With r²SCAN, we obtain for TaCoRhCu (Pmmm, orthorhombic) a magnetization M of 0.00 Bohr magnetons per atom.
With r²SCAN, we obtain for URuSb$_{2}$ (P4/nmm, tetragonal) a magnetization M of 0.57 Bohr magnetons per atom.
Calculations on CaGaSn (P63/mmc) with r²SCAN yield a magnetization M of 0.00 Bohr magnetons per atom.
With MS1, we obtain for PtRhCo$_{8}$ (P4/m, tetragonal) a magnetization M of 1.59 Bohr magnetons per atom.